AgCdGaTe3 (Cm), hole carriers
functional: r2SCAN+SOC
remark: The undoped crystal's own electrons and holes change the coefficient by 10 μV/K or more up to 10¹⁹ per cm³ at 600 K and up to 10¹⁹ at 900 K, and the second set's often at heavier doping and lower temperature too. Those values, of which some even have their sign reversed, hang on the gap, and on giving electrons and holes the same relaxation time. r2SCAN usually makes a gap too narrow. HSE06 gives these bands a gap of 0.61 eV
Seebeck coefficient S at T = 900 K and doping concentration 1e+18 cm⁻³: -81 μV/K
Seebeck coefficient S at T = 900 K and doping concentration 1e+19 cm⁻³: 124 μV/K
Seebeck coefficient S at T = 900 K and doping concentration 1e+20 cm⁻³: 217 μV/K
Seebeck coefficient S at T = 900 K and doping concentration 1e+21 cm⁻³: 71 μV/K

NASICON-type magnesium titanium phosphate, hole carriers
functional: HSE06+SOC
Seebeck coefficient S at T = 900 K and doping concentration 1e+18 cm⁻³: 725 μV/K
Seebeck coefficient S at T = 900 K and doping concentration 1e+19 cm⁻³: 526 μV/K
Seebeck coefficient S at T = 900 K and doping concentration 1e+20 cm⁻³: 329 μV/K
Seebeck coefficient S at T = 900 K and doping concentration 1e+21 cm⁻³: 135 μV/K

B4Ir4Y (P4_2/n), free carriers (electrons)
functional: r2SCAN+SOC
remark: The undoped crystal's own electrons and holes change the coefficient by 10 μV/K or more up to 10²¹ per cm³ at 300 K, up to 10²¹ at 600 K and up to 10²¹ at 900 K, and the second set's often at heavier doping and lower temperature too. Those values, of which some even have their sign reversed, hang on the overlap, and on giving electrons and holes the same relaxation time. r2SCAN can close a real gap. HSE06 gives these bands no gap
Seebeck coefficient S at T = 900 K and doping concentration 1e+18 cm⁻³: 13 μV/K
Seebeck coefficient S at T = 900 K and doping concentration 1e+19 cm⁻³: 13 μV/K
Seebeck coefficient S at T = 900 K and doping concentration 1e+20 cm⁻³: 13 μV/K
Seebeck coefficient S at T = 900 K and doping concentration 1e+21 cm⁻³: 12 μV/K

AsCoHf (Pnma), hole carriers
functional: r2SCAN+SOC
remark: The undoped crystal's own electrons and holes change the coefficient by 10 μV/K or more up to 10²¹ per cm³ at 300 K, up to 10²¹ at 600 K and up to 10²¹ at 900 K, and the second set's often at heavier doping and lower temperature too. Those values, of which some even have their sign reversed, hang on the overlap, and on giving electrons and holes the same relaxation time. r2SCAN can close a real gap. HSE06 gives these bands no gap
Seebeck coefficient S at T = 900 K and doping concentration 1e+18 cm⁻³: -44 μV/K
Seebeck coefficient S at T = 900 K and doping concentration 1e+19 cm⁻³: -43 μV/K
Seebeck coefficient S at T = 900 K and doping concentration 1e+20 cm⁻³: -38 μV/K
Seebeck coefficient S at T = 900 K and doping concentration 1e+21 cm⁻³: 18 μV/K

GaSi3C3N (Pm), electrons
functional: r2SCAN+SOC
Seebeck coefficient S at T = 900 K and doping concentration 1e+18 cm⁻³: -594 μV/K
Seebeck coefficient S at T = 900 K and doping concentration 1e+19 cm⁻³: -397 μV/K
Seebeck coefficient S at T = 900 K and doping concentration 1e+20 cm⁻³: -211 μV/K
Seebeck coefficient S at T = 900 K and doping concentration 1e+21 cm⁻³: -101 μV/K

AgCu2SbSe4 (I-42m), hole carriers
functional: r2SCAN+SOC
remark: The undoped crystal's own electrons and holes change the coefficient by 10 μV/K or more up to 10²⁰ per cm³ at 300 K, up to 10²⁰ at 600 K and up to 10²¹ at 900 K, and the second set's often at heavier doping and lower temperature too. Those values, of which some even have their sign reversed, hang on the overlap, and on giving electrons and holes the same relaxation time. r2SCAN can close a real gap
Seebeck coefficient S at T = 900 K and doping concentration 1e+18 cm⁻³: 30 μV/K
Seebeck coefficient S at T = 900 K and doping concentration 1e+19 cm⁻³: 34 μV/K
Seebeck coefficient S at T = 900 K and doping concentration 1e+20 cm⁻³: 68 μV/K
Seebeck coefficient S at T = 900 K and doping concentration 1e+21 cm⁻³: 133 μV/K

BaHfO6SrZr (P2_1), hole carriers
functional: r2SCAN+SOC
Seebeck coefficient S at T = 900 K and doping concentration 1e+18 cm⁻³: 874 μV/K
Seebeck coefficient S at T = 900 K and doping concentration 1e+19 cm⁻³: 676 μV/K
Seebeck coefficient S at T = 900 K and doping concentration 1e+20 cm⁻³: 478 μV/K
Seebeck coefficient S at T = 900 K and doping concentration 1e+21 cm⁻³: 279 μV/K

Be2SnGeP4 (I-4), holes
functional: r2SCAN+SOC
Seebeck coefficient S at T = 900 K and doping concentration 1e+18 cm⁻³: 647 μV/K
Seebeck coefficient S at T = 900 K and doping concentration 1e+19 cm⁻³: 457 μV/K
Seebeck coefficient S at T = 900 K and doping concentration 1e+20 cm⁻³: 267 μV/K
Seebeck coefficient S at T = 900 K and doping concentration 1e+21 cm⁻³: 112 μV/K

calcium monouranate (R-3m), free carriers (electrons)
functional: r2SCAN+SOC
remark: The electrons are so heavy that they may hop rather than move in bands, which the calculation assumes
Seebeck coefficient S at T = 900 K and doping concentration 1e+18 cm⁻³: -879 μV/K
Seebeck coefficient S at T = 900 K and doping concentration 1e+19 cm⁻³: -681 μV/K
Seebeck coefficient S at T = 900 K and doping concentration 1e+20 cm⁻³: -482 μV/K
Seebeck coefficient S at T = 900 K and doping concentration 1e+21 cm⁻³: -282 μV/K

Li2ZnSnS4 (Pc), electrons
functional: HSE06+SOC
Seebeck coefficient S at T = 900 K and doping concentration 1e+18 cm⁻³: -595 μV/K
Seebeck coefficient S at T = 900 K and doping concentration 1e+19 cm⁻³: -400 μV/K
Seebeck coefficient S at T = 900 K and doping concentration 1e+20 cm⁻³: -228 μV/K
Seebeck coefficient S at T = 900 K and doping concentration 1e+21 cm⁻³: -116 μV/K

SiSeS (P21/c), electrons
functional: r2SCAN+SOC
Seebeck coefficient S at T = 900 K and doping concentration 1e+18 cm⁻³: -750 μV/K
Seebeck coefficient S at T = 900 K and doping concentration 1e+19 cm⁻³: -552 μV/K
Seebeck coefficient S at T = 900 K and doping concentration 1e+20 cm⁻³: -354 μV/K
Seebeck coefficient S at T = 900 K and doping concentration 1e+21 cm⁻³: -160 μV/K

SrSnSe2 (Cm), holes
functional: r2SCAN+SOC
remark: The undoped crystal's own electrons and holes change the coefficient by 10 μV/K or more up to 10¹⁸ per cm³ at 600 K and up to 10¹⁹ at 900 K, and the second set's often at heavier doping and lower temperature too. Those values hang on the gap, and on giving electrons and holes the same relaxation time. r2SCAN usually makes a gap too narrow. HSE06 gives these bands a gap of 0.62 eV
Seebeck coefficient S at T = 900 K and doping concentration 1e+18 cm⁻³: 165 μV/K
Seebeck coefficient S at T = 900 K and doping concentration 1e+19 cm⁻³: 301 μV/K
Seebeck coefficient S at T = 900 K and doping concentration 1e+20 cm⁻³: 171 μV/K